Calculated properties

Ag1 As3 La2 Pt4 in P-4m2 by DFT (r2SCAN) -> ρ × λ (worst axis) 39.3 ×10⁻¹⁶ Ω m²
CaSc3Rh4 in R-3m by DFT (r2SCAN) -> ρ × λ (worst axis) 14.6 ×10⁻¹⁶ Ω m²
As4 Fe2 Hf2 Pd2 Ti1 in Pm by DFT (r2SCAN) -> ρ × λ (worst axis) 197 ×10⁻¹⁶ Ω m², degree of spin polarization of the current -32 %
Ga4 La2 Ni1 Zn3 in P-4m2 by DFT (r2SCAN) -> ρ × λ (worst axis) 21.9 ×10⁻¹⁶ Ω m²
Au1 Ca2 Ge1 Si2 in Fmmm by DFT (r2SCAN) -> ρ × λ (worst axis) 105 ×10⁻¹⁶ Ω m²
La8Te4SeS3 in R-3m by r²SCAN+rVV10 -> ρ × λ (worst axis) 109 ×10⁻¹⁶ Ω m²
Ag3 Mg1 Sc2 in P-3m1 by DFT (r2SCAN) -> ρ × λ (worst axis) 15.6 ×10⁻¹⁶ Ω m²
Al5 In1 Sc6 in Immm by DFT (r2SCAN) -> ρ × λ (worst axis) 24.3 ×10⁻¹⁶ Ω m²